DFT results

Crystal, Functional, Remark, Result
Pm-3m SrMg(110) on I4/mmm SrO2(001), r2SCAN+rVV10, this method failed a lab check: work of separation, work of separation W_sep 7.30 J m⁻²
P63/mmc Sm(0001) on I4122 CdAs2(100), r2SCAN+rVV10, this method failed a lab check: work of separation, work of separation W_sep 5.15 J m⁻²
Pnma SrHfO₃(010) on top of Pnnm FeP₂(101), r2SCAN+rVV10, -, work of separation W_sep 1.65 J m⁻²; minimum distance across the interface d_min 1.72 Å; potential step due to the interface dipole -1.35 eV
Im3̄m Ta(110) on top of C2/c PrNbO₄(010), r2SCAN+rVV10, this method failed a lab check: work of separation, work of separation W_sep 1.66 J m⁻²
P4̄m2 InGaAs₂(112) [zincblende (110)] on top of Pm3̄m Ca₃SnO(110), r2SCAN+rVV10, -, work of separation W_sep 1.05 J m⁻²; minimum distance across the interface d_min 2.66 Å; potential step due to the interface dipole 2.37 eV